Calculations on 1T-niobium diselenide with optPBE-vdW yield a lowest optical phonon frequency at Γ (imaginary shown as negative) of 142.6 cm⁻¹. Calculations on C4H8ClN5 (P-1, No. 2) with r2SCAN+rVV10 yield a DOS effective mass md* of the conduction band of 3.4 m_e, a 300 K effective density of conduction-band states NC of 1.5e+20 cm^-3, an energy separation between the two lowest conduction bands of 0.18 eV, a hole mass of 15 m_e, an effective hole mass for density of states calculations of 13 m_e and a valence-band effective DOS at 300 K of 1.2e+21 cm^-3. With r2SCAN meta-GGA, we obtain for ZrSn3F10 (Cmcm, No. 63) a c-axis electron effective mass of 1.1 m_e, an a-axis electron effective mass of 1.6 m_e and an electron effective mass along [010] of 3.7 m_e. Calculations on TiWGe4 (F222, No. 22) with r2SCAN meta-GGA yield an a of 4.886 Å, a unit-cell parameter b of 8.685 Å, a unit-cell edge length c of 8.775 Å, a mass per unit volume of 9.316 g/cm^3 and a nearest-neighbor distance averaged over all atoms of 2.576 Å. With r2SCAN meta-GGA, we obtain for a Li-on-Zn substitution adjacent to an In-site vacancy in IGZO (InGaZnO4) (P2/m, No. 10) (ordered alloy structure) (remark: the host may rearrange around Li_Zn–v_In(-1); Li_Zn–v_In can rearrange into a lower defect) a metastable (-/2-) level relative to the valence band maximum of 0.75 eV. Calculations on Y2MnPdO6 (P21/c, No. 14) with r2SCAN+U yield a root-mean-square displacement of Y along one axis at 0 K of 0.036 Å, a root-mean-square displacement of Mn along one axis at 0 K of 0.035 Å, a root-mean-square displacement of Pd along one axis at 0 K of 0.032 Å and a root-mean-square displacement of O along one axis at 0 K of 0.056 Å. With r2SCAN+rVV10, we obtain for C6H24F6N2O2Sn (C2/m, No. 12) a per-atom electron population of the occupied F(2p) states of 5.6 and a F 2p-band center vs. VBM (occupied states) of -2.03 eV. Calculations on p-type carriers in Bi4SnS7 (P-3m1, No. 164) with r2SCAN with spin–orbit coupling (remark: The undoped crystal's own electrons and holes change the coefficient by 10 μV/K or more up to 10¹⁸ per cm³ at 300 K, up to 10²⁰ at 600 K and up to 10²⁰ at 900 K, and the second set's often at heavier doping and lower temperature too. Those values, of which some even have their sign reversed, hang on the gap, and on giving electrons and holes the same relaxation time. r2SCAN usually makes a gap too narrow. HSE06 gives these bands a gap of 0.50 eV) yield a thermopower S with 1e+18 carriers/cm³ at 600 K of -133 μV K⁻¹, a thermopower S with 1e+19 carriers/cm³ at 600 K of -44 μV K⁻¹, a thermopower S with 1e+20 carriers/cm³ at 600 K of 301 μV K⁻¹ and a thermopower S with 1e+21 carriers/cm³ at 600 K of 143 μV K⁻¹. Calculations on HfAuGa (F-43m, No. 216) with r2SCAN meta-GGA yield a root-mean-square displacement of Hf along one axis at 0 K of 0.029 Å, a root-mean-square displacement of Au along one axis at 0 K of 0.029 Å and a root-mean-square displacement of Ga along one axis at 0 K of 0.040 Å. With r2SCAN meta-GGA, we obtain for Ag2AlF5 (Cmcm) a per-atom electron population of the occupied Ag(4d) states of 9.9, an Ag 4d-band center vs. VBM (occupied states) of -0.87 eV, a per-atom electron population of the occupied Al(3p) states of 0.5, an Al 3p-band center vs. VBM (occupied states) of -5.27 eV, a per-atom electron population of the occupied F(2p) states of 5.7 and a F 2p-band center vs. VBM (occupied states) of -3.95 eV. Calculations on TiW7(211) surface (Im-3m, No. 229) (TiW3-terminated, with 4 W beneath) with r2SCAN meta-GGA yield an E_vac − EF of 4.09 eV. Calculations on Rh2CuB (Cmcm, No. 63) with r2SCAN meta-GGA yield an imaginary dielectric function ε2 (interband only) at 3 eV of 15 and an imaginary dielectric function ε2 (interband only) at 5 eV of 6.7. Calculations on AgBSe2 (C2/c, No. 15) with r2SCAN with spin–orbit coupling yield a SOC-induced valence-band spin splitting of 0.00 meV, a valence-band spin-splitting coefficient α of 0.00 eV Å, a conduction-band spin splitting of 0.00 meV and a spin-splitting parameter α of the conduction band of 0.00 eV Å. Calculations on pseudobrookite ferric titanate with r2SCAN+U yield a Fe phonon band center of 250 cm⁻¹, a Ti phonon band center of 315 cm⁻¹ and an O phonon band center of 431 cm⁻¹. Calculations on Nb on the Mg site in Mg3Nb2O8 (Cmce, No. 64) (at (0, 0, 0), Wyckoff 4a) with HSE06 hybrid DFT yield a (3+/2+) level relative to the valence band maximum of 2.14 eV, a (3+/2+) level's depth below the conduction band minimum of 3.97 eV, a (2+/+) level relative to the valence band maximum of 3.31 eV, a (2+/+) level's depth below the conduction band minimum of 2.80 eV, a (+/0) level relative to the valence band maximum of 4.50 eV and a (+/0) level's depth below the conduction band minimum of 1.61 eV. Calculations on sodium yttrium sulfide (NaYS2) (R-3m, No. 166) (T/K = 300) with r2SCAN meta-GGA yield a cubic anharmonicity of the forces at classical thermal amplitudes as a percentage of the harmonic term of 19, a percentage contribution of four-phonon processes to the scattering of heat-carrying phonons of 12 and a tunnelling contribution as a percentage of thermal conductivity of 2. With r2SCAN+rVV10, we obtain for Pbam Ru5Si3(010) on P4/nmm LaOCl(001) (remark: this method failed a lab check: work of separation) an interface separation energy of 0.58 J m-2. With r2SCAN with spin–orbit coupling, we obtain for p-type carriers in Ba3In2WO9 (P-3m1, No. 164) a thermopower S with 1e+18 carriers/cm³ at 900 K of 830 μV K⁻¹, a thermopower S with 1e+19 carriers/cm³ at 900 K of 632 μV K⁻¹, a thermopower S with 1e+20 carriers/cm³ at 900 K of 433 μV K⁻¹ and a thermopower S with 1e+21 carriers/cm³ at 900 K of 234 μV K⁻¹. Calculations on an Al-on-Mg substitution in corundum-type Mg4Ta2O9 (P-3c1, No. 165) (4d (1/3, 2/3, z) with z = 0.31) with r2SCAN with HSE06 band edges (remark: further charges may be stable) yield an unpaired electron number in the q = +1 state of 0.00 and an unpaired electron number in the q = 0 state of 1. Calculations on CaSc2Ni9 (R-3m, No. 166) with r2SCAN with spin–orbit coupling yield a magnetocrystalline anisotropy K of -0.18 MJ/m³, a MAE of -0.019 meV per magnetic atom and a spin-only saturation magnetization μ₀M_s of 0.17 T. With r2SCAN meta-GGA, we obtain for gallium tantalate (GaTaO4) (C2/m, No. 12) a second-order elastic constant C44 of 58.5 GPa, a second-order elastic constant C55 of 59.5 GPa, a second-order elastic constant C66 of 62.3 GPa, a second-order elastic constant C15 of -3.6 GPa, a second-order elastic constant C25 of -10.5 GPa and a second-order elastic constant C35 of 0.5 GPa. Calculations on Mg2CuZn3 (R-3m) with r2SCAN meta-GGA yield a shear modulus of 57.9 GPa, a tensile modulus of 141 GPa, a Poisson ratio (ν) of 0.22, a mass per unit volume of 5.55 g/cm^3, an inverse volume compressibility of 84.9 GPa and an A^U of 0.22. With DD-RSH-CAM, we obtain for a N-site vacancy in Li8N2Se (I41md, No. 109) a (3+/2+) level relative to the valence band maximum of 0.91 eV, a (3+/2+) level's depth below the conduction band minimum of 2.83 eV, a (2+/+) level relative to the valence band maximum of 1.62 eV, a (2+/+) level's depth below the conduction band minimum of 2.12 eV, a (+/0) level relative to the valence band maximum of 3.47 eV and a (+/0) level's depth below the conduction band minimum of 0.26 eV. With r2SCAN+rVV10, we obtain for C10H9BrO2 (P-1, No. 2) a zz component of the Br electric-field-gradient tensor in its principal axis system of 73.3 ×10²¹ V/m², an EFG asymmetry parameter η at the Br site of 0.04, a Br quadrupolar coupling magnitude of 547 MHz and a maximum bromine nuclear quadrupole resonance (NQR) frequency of 274 MHz.